First-principles data

Nb(BO3)(TeO3) (space group P3) / a fit to the RPA's screening (on r2SCAN's bands) / inverse range of the screening 1.36 Å⁻¹
Pb2TeI2 (space group R-3m) / a fit to the RPA's screening (on r2SCAN's bands) / inverse range of the screening 1.11 Å⁻¹
Ba3Hf2O7 (space group I4/mmm) / a fit to the RPA's screening (on r2SCAN's bands) / inverse range of the screening 1.40 Å⁻¹
C4N4Te (space group P212121) / a fit to the RPA's screening (on r2SCAN's bands) / inverse range of the screening 1.23 Å⁻¹
RbAg3Te2 (space group C2/m) / a fit to the RPA's screening (on r2SCAN's bands) / inverse range of the screening 1.21 Å⁻¹
NH4In4IBr4 (space group P21/m) / a fit to the RPA's screening (on r2SCAN's bands) / inverse range of the screening 1.12 Å⁻¹